DFT results

CaPt₃P [No. 107], neutral point defect Vac_P, supercell size: 25 atoms by r2SCAN+SOC -> density of states within about 0.4 eV of the Fermi level 0.353 states/eV per atom
La₂SbTe [No. 123] by r2SCAN+rVV10 -> density 6.40 g/cm³, energy above competing phases 0 meV/atom, cohesive energy 5.16 eV/atom, states at Fermi level 0.41 per eV per atom
Mn₂Co [No. 164] by r2SCAN meta-GGA -> bulk modulus 108 GPa
mercury(II) hydroxide nitrate (Hg(NO₃)(OH)) [No. 14] by r2SCAN+rVV10 -> field gradient Vzz (N) 0.34 ×10²¹ V/m², field gradient Vzz (H) 3.10 ×10²¹ V/m², field gradient's asymmetry (H) 0.09
SrCl₂(111) on top of HfS₂(0001) by r2SCAN+rVV10 -> work of separation 0.173 J/m², shortest distance across 3.28 Å, interface dipole -0.0765 eV
La5YSc4Al5SiO23N [C2] by HSE06 hybrid DFT -> calculated least direct gap 3.65 eV, calculated band gap with spin-orbit coupling 3.61 eV
Tl₂CdMoF₆ [No. 225] by r2SCAN+U -> plasma frequency 2.40 eV, rms Fermi velocity 5.03 ×10⁵ m/s, resistivity times mean free path 43.7 ×10⁻¹⁶ Ω m², spin polarisation of current 6 %
TaFeP [No. 62] by r2SCAN meta-GGA -> states at Fermi level with spin-orbit coupling 0.23 per eV per atom, cohesive energy with spin-orbit coupling 5.90 eV/atom
TiTa₄Nb₄ [No. 139] by r2SCAN meta-GGA (remark: metallic, and in good metals electrons carry most of the heat) -> bulk over shear modulus 4.06, longitudinal sound speed 4.46 km/s, transverse sound speed 1.92 km/s, mean sound speed 2.17 km/s, Debye temperature 247 K, minimum lattice thermal conductivity 0.67 W/(m K)
CaMgGe [No. 189], uniaxially strained by +0.8% along [0001] by r2SCAN meta-GGA -> onset of strong absorption (10 per μm) 1.558 eV, reflectance at 589 nm 57.90 %, refractive index at 589 nm 4.741, extinction coefficient at 589 nm 3.476, refractive index at 193 nm 0.917, extinction coefficient at 193 nm 1.901
B-Ta2O5 [C2/c], -3% uniaxial strain along [100] by HSE06 hybrid DFT (remark: doubtful) -> hole mass (harmonic mean over directions) 3.378 m_e
Al₂Se₅ [No. 9] by rev-vdW-DF2 -> hole mass (harmonic mean over directions) 1.256 m_e
platinum trifluoride (PtF₃) [No. 148] by r2SCAN meta-GGA -> electron density of states mass 4.9 m_e, effective density of conduction states at 300 K 2.8e+20 per cm³, distance to the next conduction band of its spin 0.14 eV, distance to the conduction bottom of the other spin 0.20 eV, hole mass 3.1 m_e, hole density of states mass 5.3 m_e
Sr₃La₄Se₈ [No. 12] by r2SCAN+rVV10 -> states at the Fermi level per eV per atom of its element (Sr 4d) 0.26, states at the Fermi level per eV per atom of its element (La 5d) 0.76, states at the Fermi level per eV per atom of its element (La 4f) 0.11, states at the Fermi level per eV per atom of its element (Se 4p) 0.038
ZnSc₂Se₄ spinel by Boltzmann equation in r2SCAN -> share of the lattice thermal conductivity that is tunnelling between modes at 300 K by the Boltzmann equation in r2SCAN 3.75 %, ratio of the best direction's lattice thermal conductivity to the worst's at 300 K by the Boltzmann equation in r2SCAN 1.00, lattice thermal conductivity in r2SCAN at 300 K in the worst direction 6.62 W/(m K), mean width of the phonons, as a share of their frequency, at 300 K by the Boltzmann equation in r2SCAN 1.39 %, mean lattice thermal conductivity at 300 K by the Boltzmann equation in r2SCAN 6.62 W/(m K)
Mg2SnSiN4 [I-4], -2% uniaxial strain along [001] by DFT (PBEsol) -> lattice constant a 4.749 Å, lattice constant c 8.622 Å, density 4.294 g/cm³, mean distance to the nearest neighbour 1.884 Å, shortest distance from Mg to its first shell of neighbours 2.072 Å, longest distance from Mg to its first shell of neighbours 2.119 Å
V3OF5 [C2/m] by r2SCAN+U -> elastic constant (C11) 216 GPa, elastic constant (C12) 61.0 GPa, elastic constant (C13) 132 GPa, elastic constant (C22) 230 GPa, elastic constant (C23) 62.4 GPa, elastic constant (C33) 197 GPa
film of Ag₃AsS₄(010) on Sb₂Te₃(0001) by r2SCAN+rVV10 with HSE06 band edges -> valence offset (film less substrate) -1.10 eV, conduction offset (film less substrate) 0.275 eV
Sr₂FeSnO₆ [No. 225] by r2SCAN+U -> interband ε2 (3 eV) 2.2, interband ε2 (5 eV) 0.91
Sc₄Ru₂PtSn [No. 166] by r2SCAN meta-GGA -> field gradient Vzz (Ru) -0.81 ×10²¹ V/m², field gradient's asymmetry (Ru) 0.00, quadrupole coupling size (Ru) 8.99 MHz, highest NQR line (Ru) 2.70 MHz, field gradient Vzz (Sn) 0.17 ×10²¹ V/m², field gradient's asymmetry (Sn) 0.00
CaMg2AsP [P3m1] by HSE06 hybrid DFT -> calculated band gap 2.00 eV
Ti2Au [I4/mmm] by HSE06 hybrid DFT -> bulk modulus 151 GPa
La(CN2)Cl [P21/m], interstitial La, in equilibrium with the phases into which the crystal would decompose by r2SCAN with HSE06 band edges -> formation energy with Fermi level at valence band top (charge +3) -2.79 eV, formation energy with Fermi level at valence band top (charge +2) 0.11 eV, formation energy with Fermi level at valence band top (charge 0) 6.32 eV
La₂Ni₃Ga [No. 194] by r2SCAN meta-GGA -> elastic constant (C11) 119 GPa, elastic constant (C12) 100 GPa, elastic constant (C13) 59.8 GPa, elastic constant (C33) 106 GPa, elastic constant (C44) 18.1 GPa
2H-tin disulfide [No. 164] by revPBE (remark: it relaxed far from the starting structure) -> energy of formation -0.34 eV/atom; vs experimental value: formation enthalpy -153.6 kJ/mol (298 K)
Pt₂Ni₃B₂ [No. 12], (110) slab, 8.4 Å thick layer by HSE06 hybrid DFT (remark: doubtful: it includes the strain energy of another functional's geometry) -> surface energy 2.57 J/m2
YNiSn [No. 157], neutral point defect Vac_Ni (next to 6 Sn and 3 Y), vs. pure elements, 27 atoms/cell by MACE-MPA-0 (machine-learned potential) -> defect formation energy 1.19 eV
BaZn₂Si₂O₇ [No. 63], [100]–[001] shear strain: +4.5% by HSE06 hybrid DFT -> calculated smallest direct gap 5.409 eV, median energy of the optical transitions 13.40 eV
MnTi₃V₂(PO₄)₆ [No. 146] by r2SCAN+U -> calculated least direct gap 0.85 eV
SrRhPtSi2 [I-4m2] by r2SCAN meta-GGA -> interband ε2 (0.5 eV) 47, interband ε2 (0.75 eV) 34, interband ε2 (1 eV) 28, interband ε2 (1.25 eV) 19, interband ε2 (1.5 eV) 16, interband ε2 (2 eV) 10
Fr₃BrF₂ [No. 71] by r2SCAN+rVV10 -> field gradient Vzz (Br) 1.87 ×10²¹ V/m², field gradient's asymmetry (Br) 0.00, quadrupole coupling size (Br) 14.0 MHz, highest NQR line (Br) 6.98 MHz, field gradient Vzz (F) 0.39 ×10²¹ V/m², field gradient's asymmetry (F) 0.30
CsLuS₂ [No. 166], holes in the valence band by HSE06 + spin-orbit coupling -> Seebeck coefficient at 600 K (doping 1e+18 per cm³) 630 μV/K, Seebeck coefficient at 600 K (doping 1e+19 per cm³) 433 μV/K, Seebeck coefficient at 600 K (doping 1e+20 per cm³) 246 μV/K, Seebeck coefficient at 600 K (doping 1e+21 per cm³) 109 μV/K